Simulation summary

Within DFT (r2SCAN), TiNbCrMnNi (P4mm) is found to have a cell volume of 551.2 Å³ and a number of formula units Z of 8.
Zr3Co2PdAl3 (P-62m) was studied in DFT (r2SCAN), where its cell volume V (9 atoms) equals 146.5 Å³.
layered perovskite Sr2RuO4 (I4/mmm) was studied in CHGNet 0.3.0 (machine-learned potential), where its unit cell volume (Z = 2) equals 197.0 Å³ and its volume per atom equals 14.07 Å³.
Within DFT (LDA), Ru2RhNi2Ga5 (R-3m, #166) is found to have a unit cell volume (hexagonal axes) of 376.7 Å³ and a number of formula units Z of 3.
Within r2SCAN+D3(BJ), Al2Si2AsP (Cm) is found to have a conventional cell volume of 504.5 Å³, a number of formula units Z of 4 and a volume per atom of 21.02 Å³.
Within DFT (LDA), Ag7Cd (Fmmm, #69) is found to have a unit cell volume (32 atoms) of 520.3 Å³.
Zn2GeSiN4 (P21) was studied in r2SCAN+rVV10, where its cell volume (16 atoms) equals 172.0 Å³ and its volume per atom equals 10.75 Å³.
Within SevenNet-0 (machine-learned potential), Sc6IrCo5 (Cmmm, #65) is found to have a cell volume V (24 atoms) of 373.9 Å³ and a volume per atom of 15.58 Å³.